First-principles data

r²SCAN+rVV10 with HSE06 band edges run on HgMg2Te3 in Cc, Va_Hg center, growth conditions most conducive to defect formation (remark: further charges may be stable) finished: formation energy with the Fermi level at midgap = 1.44 eV
r²SCAN with HSE06 band edges run on ordered Mg0.125Zn0.875Se in F-43m, Cr_Mg center, growth conditions most conducive to defect formation finished: formation energy with the Fermi level at midgap = 0.77 eV
r²SCAN with HSE06 band edges run on BaZn2Si2O7 in Cmcm, F on O's site, site 16h at 0.13 0.31 0.54, in the growth that favours it most finished: formation energy with the Fermi level at midgap = 0.32 eV
r²SCAN with HSE06 band edges run on MgAgAs-type GePtTi, N_Ge center, growth conditions most conducive to defect formation finished: formation energy with the Fermi level at midgap = 5.55 eV